Computed values

Bi2KS4Tl (P2/m); r²SCAN; greatest mass of either carrier in any direction 0.46 mₑ